Simulation summary

| Formula | Space group | Method | Remark | Result |
|---|---|---|---|---|
| Na8Ni3Ga4 | P4/nmm | r²SCAN+rVV10 | - | unit cell volume 772.5 Å³; number of formula units Z 2 |
| Sn5GeSi6C4 | Fmm2 | MACE-MPA-0 (machine-learned potential) | doubtful: it relaxed to a cell whose proportions differ from the given one's by over 8% | unit cell volume 1200 Å³; number of atoms in the cell 64; volume per atom 18.75 Å³ |
| AuZn | P-6m2 | rev-vdW-DF2 | - | unit cell volume 37.44 Å³; number of atoms in the cell 2 |
| CdIn2SnP4 | I-42m | DFT (PBEsol) | - | unit cell volume (16 atoms) 404.0 Å³ |
| (H3O)Cl5 | Pmn21 | r²SCAN+D4 | - | unit cell volume (18 atoms) 359.8 Å³; volume per atom 19.99 Å³ |
| La2ZnO4 | Cmce | r²SCANh | - | unit cell volume (28 atoms) 390.6 Å³ |
| Ba2YMn3O8 | P4/mmm | r2SCAN meta-GGA | - | unit cell volume (Z = 1) 176.5 Å³ |
| HfSe2 | Fddd | DFT (PBEsol) | - | unit cell volume 1796 Å³; number of formula units Z 24; volume per atom 24.94 Å³ |
| LiBC | P63/mmc | HSE06+D3 | - | unit cell volume 43.32 Å³; number of atoms in the cell 6 |
| LiSc2Al | Fm-3m | r2SCAN meta-GGA | - | unit cell volume (Z = 4) 320.5 Å³ |
| CsKAu2Cl6 | Cm | HSEsol | - | unit cell volume 604.8 Å³; number of atoms in the cell 20 |
| NiAgAl2 | R3m | r²SCAN+rVV10 | - | unit cell volume (hexagonal axes) 173.5 Å³; number of atoms in the cell 12 |
| GaInO3 | R3c | DFT-LDA | - | unit cell volume (hexagonal axes) 325.8 Å³; number of atoms in the cell 30 |
| CaB2O4 | I-4 | HSE06 hybrid DFT | - | unit cell volume (Z = 2) 132.0 Å³ |
| YLuSi2 | Pm | optPBE-vdW | - | unit cell volume (4 atoms) 84.21 Å³ |
| Cu3InP2O8 | C2/m | HSE06 hybrid DFT | - | unit cell volume (28 atoms) 324.6 Å³; volume per atom 11.59 Å³ |
| Ba2RuO3(BO3) | P63mc | r2SCAN meta-GGA | - | unit cell volume 273.2 Å³; number of atoms in the cell 20 |
| half-Heusler LaPtBi | F-43m | DFT (PBE) | - | unit cell volume (Z = 4) 342.7 Å³ |
| CdZnTe2 | P-4m2 | DFT (PBE) | - | unit cell volume 129.9 Å³; number of atoms in the cell 4 |
| Sc4Ir2In5 | Pbam | r2SCAN meta-GGA | - | unit cell volume (22 atoms) 457.4 Å³ |
| Ta3NbO10 | Pm | DFT-LDA | - | unit cell volume 232.8 Å³; number of formula units Z 1 |
| Nb2ReS3Se3 | Cm | r²SCAN+rVV10 | - | unit cell volume 362.6 Å³; number of atoms in the cell 18 |
| Mg2Cu | Fddd | DFT (PBE) | - | unit cell volume 874.1 Å³; number of atoms in the cell 48 |
| TlGe3SbTe5 | Cm | r²SCAN+rVV10 | - | unit cell volume (20 atoms) 593.4 Å³ |
| Na2Cu2ZrS4 | C2/m | HSE06 hybrid DFT | - | unit cell volume 336.4 Å³; number of atoms in the cell 18; volume per atom 18.69 Å³ |
| Ta2NbC3 | Immm | DFT (PBE) | - | unit cell volume (12 atoms) 134.9 Å³; volume per atom 11.24 Å³ |
| HfMo3Se8 | P3m1 | HSE06+D3 | - | unit cell volume 237.1 Å³; number of atoms in the cell 12 |
| cubic NbN | - | DFT (PBE) | - | unit cell volume (Z = 4) 88.31 Å³ |
| YSn3 | P4/mmm | DFT (PBEsol) | - | unit cell volume 100.1 Å³; number of atoms in the cell 4 |
| ZrSiC2 | R3m | PBE0 | - | unit cell volume (hexagonal axes, Z = 3) 158.9 Å³ |
| Ti4C2SbAs | P-6m2 | MS-PBEl | - | unit cell volume 112.7 Å³; number of atoms in the cell 8 |
| TiNiSi | F-43m | DFT-LDA | - | unit cell volume (12 atoms) 163.7 Å³ |